Simulation summary

When ferrotapiolite (Ta₂FeO₆) is calculated with r2SCAN+U, the cell volume V is 209.3 Å³ and the number of atoms in the cell is 18.